Calculations on WVCSi [Pmm2, #25] with DFT (r2SCAN) yield a unit cell volume (4 atoms) of 49.86 Å³ and a volume per atom of 12.46 Å³.

Calculations on CaTaNO2 [P4mm, #99] with DFT-PBEsol yield a cell volume V of 65.27 Å³ and a number of formula units Z of 1.

With r2SCAN+D3(BJ)-ATM, we obtain for ZrWS4 [Cm, #8] a volume of the unit cell (Z = 2) of 240.6 Å³ and a volume per atom of 20.05 Å³.

Calculations on TaCrAlC [P63mc, #186] with DFT-PBEsol yield a cell volume (Z = 2) of 100.4 Å³.

With GFN1-xTB (tight binding), we obtain for SnPb3SeTe3 [R3m, #160] a unit cell volume (hexagonal axes, Z = 3) of 666.7 Å³.

Calculations on YScAlInN4 [Pmm2, #25] with DFT (LDA) yield a cell volume V of 91.73 Å³, a number of formula units Z of 1 and a volume per atom of 11.47 Å³.

With r2SCAN+rVV10, we obtain for In14N9 [I-4m2, #119] a cell volume (46 atoms) of 829.4 Å³.

Calculations on Sr4Bi3 [I-43d, #220] with vdW-DF-C09 yield a unit cell volume (28 atoms) of 1011 Å³.

Calculations on Na3Cl2I [P-6m2, #187] with MACE-MPA-0+D3(BJ) (machine-learned potential) yield a unit cell volume (Z = 1) of 154.5 Å³ and a volume per atom of 25.75 Å³.

With PBE+D3(BJ), we obtain for GaSb3Se4Te2 [R3m, #160] a conventional cell volume (hexagonal axes, Z = 3) of 793.8 Å³.

With r2SCAN+rVV10, we obtain for C14H15N5O6 [Pc, #7] a conventional cell volume of 756.8 Å³ and a number of atoms in the cell of 80.

Calculations on La6CoBr10 [P-1] with r2SCAN+rVV10 yield a cell volume of 549.4 Å³, a number of atoms in the cell of 17 and a volume per atom of 32.32 Å³.

Calculations on Th6Pb2C [I4/mmm] with r2SCAN+rVV10 yield a unit cell volume of 501.5 Å³ and a number of formula units Z of 2.

With PET-MAD-S 1.6 (machine-learned potential), we obtain for Mg2Zn2SeTe3 [Cm, #8] a unit cell volume of 468.3 Å³ and a number of formula units Z of 2.

Calculations on YGa [Cmcm, #63] with LAK yield a volume of the conventional unit cell (Z = 4) of 198.6 Å³.

With DFT-PBE, we obtain for Ta2PtCu [P4/mmm] a unit-cell volume (Z = 1) of 64.73 Å³.

With PET-OMAD-S (machine-learned potential), we obtain for body-centered cubic tantalum metal a unit cell volume of 35.33 Å³ and a number of atoms in the cell of 2.

With LAK, we obtain for BaSrW2O8 [I-4, #82] a unit cell volume of 387.1 Å³ and a number of atoms in the cell of 24.

Calculations on Sr4AsBiO [I4mm] with r2SCAN-L yield a cell volume V (14 atoms) of 417.6 Å³ and a volume per atom of 29.83 Å³.

Calculations on Fe2VAl [Fm-3m] with DFT (r2SCAN) yield a unit cell volume (16 atoms) of 181.1 Å³ and a volume per atom of 11.32 Å³.

With r2SCAN+rVV10, we obtain for magnesium metaborate (MgB2O4) [P-1, #2] a unit cell volume (14 atoms) of 134.8 Å³.

With r2SCAN+rVV10, we obtain for cubic caesium antimonide a volume of the unit cell of 749.3 Å³ and a number of atoms in the cell of 16.

With r2SCAN+D4, we obtain for Na4AuI2Cl [P2/m] a unit cell volume (8 atoms) of 228.4 Å³.

With hybrid DFT (HSE06), we obtain for MgCd3S4 [I-42m, #121] a unit cell volume of 395.9 Å³, a number of formula units Z of 2 and a volume per atom of 24.74 Å³.